Computed values

orthorhombic CMn2Tc in Pnma, orthorhombic, (110) surface
functional: RPBE
ΔE_ads of undissociated N2 at the RPBE level: -0.38 eV